We ran GGA-PBE on MgHgSe2 (R3m) and found that its cell volume V (hexagonal axes) is 345.3 Å³, its number of formula units Z is 3 and its volume per atom is 28.78 Å³.
When Be2SiO4 (I-4) is calculated with r²SCAN, the volume of the conventional unit cell (14 atoms) is 119.1 Å³.
When orthorhombic thallium chloride is calculated with GGA-PBE, the volume of the conventional unit cell (8 atoms) is 265.5 Å³.
We ran GGA-PBEsol on Zr2Ni2Ga (Cmmm) and found that its unit cell volume (Z = 2) is 159.1 Å³ and its volume per atom is 15.91 Å³.